Computed values

When Cs2HfBrCl5 [I4mm] is calculated with r²SCAN+rVV10, the electric field gradient (EFG) Vzz at cesium nuclei is -1.36 ×10²¹ V/m², the η of the EFG at Cs is 0.05, the magnitude of the Cs quadrupole coupling constant is 0.113 MHz, the frequency of the uppermost Cs NQR line is 0.024 MHz, the electric field gradient (EFG) Vzz at hafnium nuclei is 4.31 ×10²¹ V/m² and the η of the EFG at Hf is 0.00.
When monoclinic CsRuSe2 [C2/c] is calculated with r²SCAN+rVV10, the electric field gradient (EFG) Vzz at cesium nuclei is -3.18 ×10²¹ V/m², the η of the EFG at Cs is 0.01, the magnitude of the Cs quadrupole coupling constant is 0.264 MHz, the frequency of the uppermost Cs NQR line is 0.057 MHz, the electric field gradient (EFG) Vzz at ruthenium nuclei is -12.3 ×10²¹ V/m² and the η of the EFG at Ru is 0.07.
When tetragonal CoPd4Cu [P4/mmm] is calculated with r2SCAN, the electric field gradient (EFG) Vzz at cobalt nuclei is -5.00 ×10²¹ V/m², the η of the EFG at Co is 0.00, the magnitude of the Co quadrupole coupling constant is 50.8 MHz, the frequency of the uppermost Co NQR line is 10.9 MHz, the electric field gradient (EFG) Vzz at copper nuclei is -0.90 ×10²¹ V/m² and the η of the EFG at Cu is 0.00.
When tetragonal Sr2MnPd4Ge3 [P-4m2] is calculated with r2SCAN, the electric field gradient (EFG) Vzz at strontium nuclei is 1.23 ×10²¹ V/m², the η of the EFG at Sr is 0.36, the magnitude of the Sr quadrupole coupling constant is 9.04 MHz, the frequency of the uppermost Sr NQR line is 1.49 MHz, the electric field gradient (EFG) Vzz at manganese nuclei is 3.20 ×10²¹ V/m² and the η of the EFG at Mn is 0.00.
When monoclinic CaPbGeO5 [C2/c] is calculated with r2SCAN, the electric field gradient (EFG) Vzz at calcium nuclei is 5.94 ×10²¹ V/m², the η of the EFG at Ca is 0.53, the magnitude of the Ca quadrupole coupling constant is 5.86 MHz, the frequency of the uppermost Ca NQR line is 1.22 MHz, the electric field gradient (EFG) Vzz at lead nuclei is -30.9 ×10²¹ V/m² and the η of the EFG at Pb is 0.21.
When monoclinic Ag6Au5Zn [C2/m] is calculated with r2SCAN, the electric field gradient (EFG) Vzz at zinc nuclei is 1.89 ×10²¹ V/m², the η of the EFG at Zn is 0.35, the magnitude of the Zn quadrupole coupling constant is 5.57 MHz and the frequency of the uppermost Zn NQR line is 1.63 MHz.
When Sc2MoGa5 [I4mm] is calculated with r2SCAN, the electric field gradient (EFG) Vzz at scandium nuclei is 3.15 ×10²¹ V/m², the η of the EFG at Sc is 0.73, the magnitude of the Sc quadrupole coupling constant is 16.8 MHz, the frequency of the uppermost Sc NQR line is 3.39 MHz, the electric field gradient (EFG) Vzz at molybdenum nuclei is 5.11 ×10²¹ V/m² and the η of the EFG at Mo is 0.00.
When Pd8SnSb2 [C2/m] is calculated with r2SCAN, the electric field gradient (EFG) Vzz at tin nuclei is -9.55 ×10²¹ V/m², the η of the EFG at Sn is 0.34, the electric field gradient (EFG) Vzz at antimony nuclei is -7.34 ×10²¹ V/m², the η of the EFG at Sb is 0.73, the magnitude of the Sb quadrupole coupling constant is 96.3 MHz and the frequency of the uppermost Sb NQR line is 26.7 MHz.
When hexagonal Ca2TiIr3 [P6_3/mmc] is calculated with r2SCAN, the electric field gradient (EFG) Vzz at calcium nuclei is 2.07 ×10²¹ V/m², the η of the EFG at Ca is 0.00, the magnitude of the Ca quadrupole coupling constant is 2.04 MHz, the frequency of the uppermost Ca NQR line is 0.438 MHz, the electric field gradient (EFG) Vzz at titanium nuclei is -7.37 ×10²¹ V/m² and the η of the EFG at Ti is 0.00.
When hexagonal TaNiCu [P-6m2] is calculated with r2SCAN, the electric field gradient (EFG) Vzz at tantalum nuclei is 8.65 ×10²¹ V/m², the η of the EFG at Ta is 0.00, the magnitude of the Ta quadrupole coupling constant is 663 MHz, the frequency of the uppermost Ta NQR line is 142 MHz, the electric field gradient (EFG) Vzz at nickel nuclei is 2.30 ×10²¹ V/m² and the η of the EFG at Ni is 0.00.
We ran r2SCAN on SrMg2PtSi [I4mm] and found that its electric field gradient (EFG) Vzz at strontium nuclei is 6.59 ×10²¹ V/m², its η of the EFG at Sr is 0.00, its magnitude of the Sr quadrupole coupling constant is 48.6 MHz, its frequency of the uppermost Sr NQR line is 8.10 MHz, its electric field gradient (EFG) Vzz at magnesium nuclei is -0.78 ×10²¹ V/m² and its η of the EFG at Mg is 0.82.
When rhombohedral La2Pd2Se [R-3m] is calculated with r²SCAN+rVV10, the electric field gradient (EFG) Vzz at lanthanum nuclei is -1.17 ×10²¹ V/m², the η of the EFG at La is 0.00, the magnitude of the La quadrupole coupling constant is 5.85 MHz, the frequency of the uppermost La NQR line is 1.25 MHz, the electric field gradient (EFG) Vzz at selenium nuclei is -1.91 ×10²¹ V/m² and the η of the EFG at Se is 0.00.
We ran r²SCAN+rVV10 on AgInCr4Te8 [F-43m] and found that its electric field gradient (EFG) Vzz at silver nuclei is 0.00 ×10²¹ V/m², its electric field gradient (EFG) Vzz at indium nuclei is 0.00 ×10²¹ V/m², its electric field gradient (EFG) Vzz at chromium nuclei is -1.19 ×10²¹ V/m², its η of the EFG at Cr is 0.00, its magnitude of the Cr quadrupole coupling constant is 4.31 MHz and its frequency of the uppermost Cr NQR line is 2.16 MHz.
We ran r²SCAN+rVV10 on tetragonal KMnSb [P4/nmm] and found that its electric field gradient (EFG) Vzz at potassium nuclei is 0.176 ×10²¹ V/m², its η of the EFG at K is 0.00, its magnitude of the K quadrupole coupling constant is 0.257 MHz, its frequency of the uppermost K NQR line is 0.128 MHz, its electric field gradient (EFG) Vzz at manganese nuclei is 1.40 ×10²¹ V/m² and its η of the EFG at Mn is 0.00.
We ran r2SCAN on monoclinic RaHf(AsO4)2 [C2/m] and found that its electric field gradient (EFG) Vzz at radium nuclei is -23.0 ×10²¹ V/m², its η of the EFG at Ra is 0.06, its electric field gradient (EFG) Vzz at hafnium nuclei is -13.3 ×10²¹ V/m², its η of the EFG at Hf is 0.27, its magnitude of the Hf quadrupole coupling constant is 1085 MHz and its frequency of the uppermost Hf NQR line is 231 MHz.
We ran r2SCAN on FeGeAsO [Pmc21] and found that its electric field gradient (EFG) Vzz at iron nuclei is -2.79 ×10²¹ V/m², its η of the EFG at Fe is 0.20, its electric field gradient (EFG) Vzz at germanium nuclei is 8.66 ×10²¹ V/m², its η of the EFG at Ge is 0.21, its magnitude of the Ge quadrupole coupling constant is 41.0 MHz and its frequency of the uppermost Ge NQR line is 6.81 MHz.
We ran r2SCAN on orthorhombic Sc3Sb2P [Fddd] and found that its electric field gradient (EFG) Vzz at phosphorus nuclei is 0.44 ×10²¹ V/m² and its η of the EFG at P is 0.63.
When magnesiochromite (MgCr2O4) is calculated with r²SCAN+U, the electric field gradient (EFG) Vzz at magnesium nuclei is 0.124 ×10²¹ V/m², the η of the EFG at Mg is 0.99, the magnitude of the Mg quadrupole coupling constant is 0.599 MHz, the frequency of the uppermost Mg NQR line is 0.159 MHz, the electric field gradient (EFG) Vzz at chromium nuclei is -0.86 ×10²¹ V/m² and the η of the EFG at Cr is 0.29.
We ran r2SCAN on monoclinic Au3AlBi2 [Pm] and found that its electric field gradient (EFG) Vzz at aluminum nuclei is 1.97 ×10²¹ V/m², its η of the EFG at Al is 0.01, its magnitude of the Al quadrupole coupling constant is 6.98 MHz and its frequency of the uppermost Al NQR line is 2.09 MHz.
When rhombohedral ScMgBi2 [R3m] is calculated with r²SCAN+rVV10, the electric field gradient (EFG) Vzz at scandium nuclei is 0.36 ×10²¹ V/m², the η of the EFG at Sc is 0.00, the magnitude of the Sc quadrupole coupling constant is 1.89 MHz, the frequency of the uppermost Sc NQR line is 0.406 MHz, the electric field gradient (EFG) Vzz at magnesium nuclei is -0.60 ×10²¹ V/m² and the η of the EFG at Mg is 0.00.
We ran r2SCAN on orthorhombic Sc4AuGaO [Cmcm] and found that its electric field gradient (EFG) Vzz at gallium nuclei is 0.44 ×10²¹ V/m², its η of the EFG at Ga is 0.93, its magnitude of the Ga quadrupole coupling constant is 1.80 MHz, its frequency of the uppermost Ga NQR line is 1.02 MHz, its electric field gradient (EFG) Vzz at oxygen nuclei is 2.80 ×10²¹ V/m² and its η of the EFG at O is 0.02.
We ran r2SCAN on tetragonal Sr2Y2Sn2S [I4/mmm] and found that its electric field gradient (EFG) Vzz at strontium nuclei is -4.01 ×10²¹ V/m², its η of the EFG at Sr is 0.00, its magnitude of the Sr quadrupole coupling constant is 29.6 MHz, its frequency of the uppermost Sr NQR line is 4.93 MHz, its electric field gradient (EFG) Vzz at yttrium nuclei is -8.68 ×10²¹ V/m² and its η of the EFG at Y is 0.62.
We ran r²SCAN+U on monoclinic GaMoO3 [C2/c] and found that its electric field gradient (EFG) Vzz at gallium nuclei is 5.51 ×10²¹ V/m², its η of the EFG at Ga is 0.59, its magnitude of the Ga quadrupole coupling constant is 22.8 MHz and its frequency of the uppermost Ga NQR line is 12.0 MHz.
We ran r²SCAN+rVV10 on triclinic Fr4FeGa3S8 [P1] and found that its electric field gradient (EFG) Vzz at iron nuclei is -1.23 ×10²¹ V/m² and its η of the EFG at Fe is 0.20.
We ran r2SCAN on tetragonal K2PaTaO6 [P4mm] and found that its electric field gradient (EFG) Vzz at potassium nuclei is -0.83 ×10²¹ V/m², its η of the EFG at K is 0.64, its magnitude of the K quadrupole coupling constant is 1.20 MHz, its frequency of the uppermost K NQR line is 0.642 MHz, its electric field gradient (EFG) Vzz at protactinium nuclei is 0.74 ×10²¹ V/m² and its η of the EFG at Pa is 0.00.
When orthorhombic Sn2P [Cmcm] is calculated with r2SCAN, the electric field gradient (EFG) Vzz at phosphorus nuclei is -3.16 ×10²¹ V/m² and the η of the EFG at P is 0.54.
We ran r²SCAN+U+rVV10 on Rb2CoCl4 [Pnma] and found that its electric field gradient (EFG) Vzz at cobalt nuclei is -0.92 ×10²¹ V/m², its η of the EFG at Co is 0.95, its magnitude of the Co quadrupole coupling constant is 9.32 MHz and its frequency of the uppermost Co NQR line is 1.80 MHz.
We ran r2SCAN on CaAgScS3 [Cmcm] and found that its electric field gradient (EFG) Vzz at silver nuclei is 4.85 ×10²¹ V/m², its η of the EFG at Ag is 0.38, its electric field gradient (EFG) Vzz at calcium nuclei is 1.49 ×10²¹ V/m², its η of the EFG at Ca is 0.56, its magnitude of the Ca quadrupole coupling constant is 1.47 MHz and its frequency of the uppermost Ca NQR line is 0.305 MHz.
We ran r2SCAN on hexagonal Zr3Pd2PtGa3 [P-6] and found that its electric field gradient (EFG) Vzz at gallium nuclei is -3.50 ×10²¹ V/m², its η of the EFG at Ga is 0.80, its magnitude of the Ga quadrupole coupling constant is 14.5 MHz and its frequency of the uppermost Ga NQR line is 7.97 MHz.
We ran r2SCAN on orthorhombic YPS [Pnma] and found that its electric field gradient (EFG) Vzz at phosphorus nuclei is -11.1 ×10²¹ V/m² and its η of the EFG at P is 0.60.
When vlodavetsite (Ca2Al(SO4)2ClF2·4H2O) is calculated with r2SCAN, the electric field gradient (EFG) Vzz at sulfur nuclei is 0.113 ×10²¹ V/m², the η of the EFG at S is 0.00, the magnitude of the S quadrupole coupling constant is 0.189 MHz, the frequency of the uppermost S NQR line is 0.095 MHz, the electric field gradient (EFG) Vzz at chlorine nuclei is 3.47 ×10²¹ V/m² and the η of the EFG at Cl is 0.00.
When tetragonal CaRhN [P4/mmm] is calculated with r2SCAN, the electric field gradient (EFG) Vzz at nitrogen nuclei is -4.12 ×10²¹ V/m², the η of the EFG at N is 0.00, the magnitude of the N quadrupole coupling constant is 2.04 MHz and the frequency of the uppermost N NQR line is 1.53 MHz.